Calculated properties

Task: estimate the HSE06 result for an isolated sheet of manganese disulfide (MnS₂) (space group R3̄m) (3 layers).
Answer: net spin moment 1.0 μB per atom

Q: What does r2SCAN+U give for BaBe₂MnCl₈ (space group R3̄)?
A: The Mn magnetic moment is 4.52 Bohr magnetons.

Q: What does PBEsol+DMFT give for a (100) surface slab of copper niobate (CuNb₂O₆) (about 11 Å thick (on the ordered crystal's own axes), with S for the outermost O)?
A: The largest screened d-shell local moment in the paramagnetic phase is 0.835 Bohr magnetons and the largest instantaneous d-electron local moment is 1.501 Bohr magnetons.

Task: estimate the PBEsol result for the neutral Cl vacancy (VCl) (next to 2 Gd) in Gd₂SCl₄ (space group C2/c) (28-atom cell).
Answer: cell spin magnetic moment 55 Bohr magnetons and maximum atom-resolved spin moment 6.853 Bohr magnetons